PET-MAD-S 1.6 (machine-learned potential) run on trigonal TiRuCN (P-3m1) finished: volume of the conventional unit cell (8 atoms) = 81.40 Å³
DFT-PBEsol run on orthorhombic RuPt4Au (Amm2) finished: volume of the conventional unit cell (Z = 2) = 181.5 Å³
DFT (r2SCAN) run on tetragonal thallium cadmium trifluoride (P4mm) finished: volume of the conventional unit cell (5 atoms) = 86.00 Å³
PET-MAD-S 1.6 (machine-learned potential) run on tetragonal LaY3Sc4Pt8 (I4/mmm) finished: volume of the conventional unit cell (32 atoms) = 632.1 Å³
GFN1-xTB (tight binding) run on monoclinic Ga6AlSb2As5 (Cm) finished: volume of the conventional unit cell (28 atoms) = 698.9 Å³
DFT-PBEsol run on rhombohedral YScN2 (R-3m) finished: volume of the conventional unit cell (hexagonal axes, 12 atoms) = 152.7 Å³, volume per atom = 12.72 Å³
DFT (r2SCAN) run on tetragonal Bi(BF4)F2 (P4/nmm) finished: volume of the conventional unit cell = 238.6 Å³, number of formula units Z = 2
PET-OMat-S (machine-learned potential) run on tetragonal NbCo2Al (P4/mmm) finished: volume of the conventional unit cell (Z = 1) = 51.70 Å³
DFT (r2SCAN) run on orthorhombic Cs2Li2CdHgSe4 (C222) finished: volume of the conventional unit cell (20 atoms) = 578.0 Å³, volume per atom = 28.90 Å³
DFT (r2SCAN) run on ThC (R-3m) finished: volume of the conventional unit cell (hexagonal axes, Z = 12) = 457.4 Å³
vdW-DF2 run on tetragonal niobium(IV) fluoride (I4/mmm) finished: volume of the conventional unit cell = 140.8 Å³, number of formula units Z = 2, volume per atom = 14.08 Å³
DFT-PBEsol run on PtO (P42/mmc) finished: volume of the conventional unit cell (4 atoms) = 50.66 Å³
PET-OMat-S (machine-learned potential) run on orthorhombic YNi4Al (Cmmm) finished: volume of the conventional unit cell (Z = 2) = 168.8 Å³
MACE-MPA-0 (machine-learned potential) run on tetragonal BaSrHfNbO6 (I-4m2) finished: volume of the conventional unit cell = 286.0 Å³, number of formula units Z = 2
SevenNet-0 (machine-learned potential) run on trigonal YAgSeS (P3m1) finished: volume of the conventional unit cell (12 atoms) = 302.2 Å³
DFT-PBEsol run on monoclinic Hf2TiTaO8 (C2/m) finished: volume of the conventional unit cell = 283.4 Å³, number of formula units Z = 2
DFT-PBE run on rock-salt NaCl finished: volume of the conventional unit cell = 185.6 Å³, number of atoms in the cell = 8
DFT-PBEsol run on Heusler Cu2ZrIn finished: volume of the conventional unit cell (Z = 4) = 255.2 Å³, volume per atom = 15.95 Å³
HSE12s run on monoclinic BaSr2Te2S (C2/c) finished: volume of the conventional unit cell = 867.5 Å³, number of atoms in the cell = 24
r2SCAN+SOC run on tetragonal Cd4HgS5 (I-4m2) finished: volume of the conventional unit cell (20 atoms) = 508.8 Å³
DFT (r2SCAN) run on W4B (Cmcm) finished: volume of the conventional unit cell = 278.4 Å³, number of formula units Z = 4
DFT (r2SCAN) run on Ti2WTl (Fm-3m) finished: volume of the conventional unit cell = 277.3 Å³, number of atoms in the cell = 16
DFT (r2SCAN) run on triclinic calcium zinc phosphate (P-1) finished: volume of the conventional unit cell (26 atoms) = 328.9 Å³
DFT (r2SCAN) run on PtIr5Al6 (Cmmm) finished: volume of the conventional unit cell (Z = 2) = 327.1 Å³, volume per atom = 13.63 Å³